{"compound": "K2AgF4", "space_group": "I4/mmm", "method": "vdW-DF-C09", "volume of the unit cell (14 atoms) [Å³]": 240.7}